Q: What does r2SCAN meta-GGA give for ZnIrCoGe in No. 216?
A: The electron occupation of the 3d subshell per cobalt atom is 8.0, the mean energy of the filled cobalt 3d states measured from the Fermi level is -1.93 eV, the electron occupation of the 5d subshell per iridium atom is 8.3, the mean energy of the filled iridium 5d states measured from the Fermi level is -3.30 eV, the electron occupation of the 3d subshell per zinc atom is 10 and the mean energy of the filled zinc 3d states measured from the Fermi level is -7.70 eV.

Task: estimate the r2SCAN meta-GGA result for Ce3InC in Pm-3m.
Answer: electron occupation of the 5p subshell per indium atom 2.2, mean energy of the filled indium 5p states measured from the Fermi level -1.08 eV, electron occupation of the 2p subshell per carbon atom 3.0 and mean energy of the filled carbon 2p states measured from the Fermi level -2.07 eV

Q: What does r2SCAN meta-GGA give for ZnSrPoO5 in No. 15?
A: The electron occupation of the 3d subshell per zinc atom is 9.9, the occupied Zn 3d band center relative to the valence band maximum is -4.06 eV, the electron occupation of the 6p subshell per polonium atom is 1.3, the occupied Po 6p band center relative to the valence band maximum is -4.63 eV, the electron occupation of the 2p subshell per oxygen atom is 5.1 and the occupied O 2p band center relative to the valence band maximum is -1.87 eV.

Task: estimate the r2SCAN meta-GGA result for Sr2ScTaO6 in Fm-3m.
Answer: electron occupation of the 3d subshell per scandium atom 1.2, occupied Sc 3d band center relative to the valence band maximum -2.73 eV, electron occupation of the 5d subshell per tantalum atom 2.4, occupied Ta 5d band center relative to the valence band maximum -3.64 eV, electron occupation of the 2p subshell per oxygen atom 5.1 and occupied O 2p band center relative to the valence band maximum -2.05 eV

Q: What does r2SCAN+U give for Cu3Ag4F10 in No. 71?
A: The electron occupation of the 4d subshell per silver atom is 10, the occupied Ag 4d band center relative to the valence band maximum is -1.07 eV, the electron occupation of the 3d subshell per copper atom is 9.1, the occupied Cu 3d band center relative to the valence band maximum is -3.61 eV, the electron occupation of the 2p subshell per fluorine atom is 5.7 and the occupied F 2p band center relative to the valence band maximum is -3.88 eV.

Task: estimate the r2SCAN meta-GGA result for CuIr2Ni2 in No. 2.
Answer: electron occupation of the 3d subshell per nickel atom 8.8, mean energy of the filled nickel 3d states measured from the Fermi level -1.98 eV, electron occupation of the 5d subshell per iridium atom 7.9, mean energy of the filled iridium 5d states measured from the Fermi level -3.89 eV, electron occupation of the 3d subshell per copper atom 9.7 and mean energy of the filled copper 3d states measured from the Fermi level -3.03 eV

Q: What does r2SCAN meta-GGA give for Ti2Zn2BaO7 in No. 44?
A: The electron occupation of the 2p subshell per oxygen atom is 5.1 and the occupied O 2p band center relative to the valence band maximum is -2.66 eV.

Q: What does r2SCAN meta-GGA give for RuPS in No. 14?
A: The electron occupation of the 4d subshell per ruthenium atom is 7.2, the occupied Ru 4d band center relative to the valence band maximum is -2.68 eV, the electron occupation of the 3p subshell per phosphorus atom is 3.3, the occupied P 3p band center relative to the valence band maximum is -3.67 eV, the electron occupation of the 3p subshell per sulfur atom is 4.2 and the occupied S 3p band center relative to the valence band maximum is -4.92 eV.

Task: estimate the r2SCAN+rVV10 result for TlSc2I6 in C2/m.
Answer: electron occupation of the 6s subshell per thallium atom 2.0, occupied Tl 6s band center relative to the valence band maximum -6.00 eV, electron occupation of the 6p subshell per thallium atom 1.0, electron occupation of the 3d subshell per scandium atom 1.7, occupied Sc 3d band center relative to the valence band maximum -3.12 eV and electron occupation of the 5p subshell per iodine atom 5.3

Task: estimate the r2SCAN meta-GGA result for ZnRh4Hf3 in No. 166.
Answer: electron occupation of the 5d subshell per hafnium atom 2.9, mean energy of the filled hafnium 5d states measured from the Fermi level -3.50 eV, electron occupation of the 4d subshell per rhodium atom 8.4, mean energy of the filled rhodium 4d states measured from the Fermi level -3.38 eV, electron occupation of the 3d subshell per zinc atom 10 and mean energy of the filled zinc 3d states measured from the Fermi level -7.52 eV

Q: What does r2SCAN+rVV10 give for BiCs2Br5 in No. 62?
A: The electron occupation of the 5p subshell per cesium atom is 6.0, the occupied Cs 5p band center relative to the valence band maximum is -6.43 eV, the electron occupation of the 6s subshell per bismuth atom is 2.0, the occupied Bi 6s band center relative to the valence band maximum is -9.35 eV, the electron occupation of the 6p subshell per bismuth atom is 2.0 and the electron occupation of the 4p subshell per bromine atom is 5.5.

Task: estimate the r2SCAN meta-GGA result for Rh5Sc6Si in No. 65.
Answer: electron occupation of the 3d subshell per scandium atom 1.8, mean energy of the filled scandium 3d states measured from the Fermi level -2.64 eV, electron occupation of the 4d subshell per rhodium atom 8.4, mean energy of the filled rhodium 4d states measured from the Fermi level -2.90 eV, electron occupation of the 3p subshell per silicon atom 3.2 and mean energy of the filled silicon 3p states measured from the Fermi level -3.19 eV

Q: What does r2SCAN meta-GGA give for Ag12GaSn3 in P4/mmm?
A: The electron occupation of the 5s subshell per tin atom is 1.7, the mean energy of the filled tin 5s states measured from the Fermi level is -7.43 eV, the electron occupation of the 5p subshell per tin atom is 3.1 and the mean energy of the filled tin 5p states measured from the Fermi level is -3.34 eV.

Q: What does r2SCAN meta-GGA give for Sn2PtY in No. 63?
A: The electron occupation of the 5p subshell per tin atom is 2.8 and the mean energy of the filled tin 5p states measured from the Fermi level is -3.70 eV.

Task: estimate the r2SCAN meta-GGA result for Mg2Pd2Al in Immm.
Answer: electron occupation of the 4d subshell per palladium atom 9.5, mean energy of the filled palladium 4d states measured from the Fermi level -3.68 eV, electron occupation of the 3p subshell per aluminum atom 2.6 and mean energy of the filled aluminum 3p states measured from the Fermi level -3.30 eV

Q: What does r2SCAN+U give for BaLaNiNbO6 in P1?
A: The electron occupation of the 3d subshell per nickel atom is 8.2, the occupied Ni 3d band center relative to the valence band maximum is -2.37 eV, the electron occupation of the 4d subshell per niobium atom is 2.6, the occupied Nb 4d band center relative to the valence band maximum is -3.57 eV, the electron occupation of the 2p subshell per oxygen atom is 5.0 and the occupied O 2p band center relative to the valence band maximum is -2.11 eV.

Task: estimate the r2SCAN+rVV10 result for Ba4SbTe2 in No. 141.
Answer: electron occupation of the 5p subshell per barium atom 6.0, mean energy of the filled barium 5p states measured from the Fermi level -14.79 eV, electron occupation of the 5s subshell per antimony atom 1.8, mean energy of the filled antimony 5s states measured from the Fermi level -8.99 eV, electron occupation of the 5p subshell per antimony atom 4.9 and mean energy of the filled antimony 5p states measured from the Fermi level -2.12 eV

Task: estimate the r2SCAN meta-GGA result for SnIn3Pd12 in No. 123.
Answer: electron occupation of the 4d subshell per palladium atom 9.4, mean energy of the filled palladium 4d states measured from the Fermi level -2.51 eV, electron occupation of the 5s subshell per indium atom 1.1, mean energy of the filled indium 5s states measured from the Fermi level -5.94 eV, electron occupation of the 5p subshell per indium atom 1.9 and mean energy of the filled indium 5p states measured from the Fermi level -3.60 eV

Task: estimate the r2SCAN meta-GGA result for Y5Co2Ge in I4/mcm.
Answer: electron occupation of the 4d subshell per yttrium atom 2.1, mean energy of the filled yttrium 4d states measured from the Fermi level -1.62 eV, electron occupation of the 3d subshell per cobalt atom 7.8, mean energy of the filled cobalt 3d states measured from the Fermi level -1.96 eV, electron occupation of the 4s subshell per germanium atom 1.4 and mean energy of the filled germanium 4s states measured from the Fermi level -8.39 eV

Task: estimate the r2SCAN meta-GGA result for Al2CuRhLa in No. 129.
Answer: electron occupation of the 5d subshell per lanthanum atom 2.2, mean energy of the filled lanthanum 5d states measured from the Fermi level -2.43 eV, electron occupation of the 4f subshell per lanthanum atom 0.2, mean energy of the filled lanthanum 4f states measured from the Fermi level -1.85 eV, electron occupation of the 4d subshell per rhodium atom 8.4 and mean energy of the filled rhodium 4d states measured from the Fermi level -2.75 eV

Q: What does r2SCAN meta-GGA give for ZrTi2Ga in P4/mmm?
A: The electron occupation of the 4d subshell per zirconium atom is 3.3, the mean energy of the filled zirconium 4d states measured from the Fermi level is -1.81 eV, the electron occupation of the 3d subshell per titanium atom is 2.8, the mean energy of the filled titanium 3d states measured from the Fermi level is -1.50 eV, the electron occupation of the 4s subshell per gallium atom is 1.2 and the mean energy of the filled gallium 4s states measured from the Fermi level is -7.05 eV.

Q: What does r2SCAN meta-GGA give for Rh6RuCr in No. 123?
A: The electron occupation of the 3d subshell per chromium atom is 4.9, the mean energy of the filled chromium 3d states measured from the Fermi level is -2.17 eV, the electron occupation of the 4d subshell per ruthenium atom is 7.1, the mean energy of the filled ruthenium 4d states measured from the Fermi level is -3.12 eV, the electron occupation of the 4d subshell per rhodium atom is 8.2 and the mean energy of the filled rhodium 4d states measured from the Fermi level is -3.17 eV.

Task: estimate the r2SCAN meta-GGA result for PdCa2Sr in No. 62.
Answer: electron occupation of the 4d subshell per palladium atom 9.7 and mean energy of the filled palladium 4d states measured from the Fermi level -2.89 eV

Q: What does r2SCAN meta-GGA give for Al2Au8Ge in No. 12?
A: The electron occupation of the 5d subshell per gold atom is 9.7, the mean energy of the filled gold 5d states measured from the Fermi level is -5.04 eV, the electron occupation of the 3p subshell per aluminum atom is 2.5, the mean energy of the filled aluminum 3p states measured from the Fermi level is -4.73 eV, the electron occupation of the 4s subshell per germanium atom is 1.8 and the mean energy of the filled germanium 4s states measured from the Fermi level is -8.28 eV.